Calculated properties

r2SCAN with HSE06 band edges predicts that the Cr_{Ga} defect in Ga3Al2P3S3 (Pmm2) (site 2h at 0.5 0.17 0.49) has a PL FWHM (300 K, hole capture, initial charge -1) of 0.30 eV. r2SCAN with HSE06 band edges gives the V_{O} defect in Ca4AsPO (I4mm) (remark: further charges may be stable) a PL FWHM (300 K, hole capture, initial charge 0) of 0.34 eV.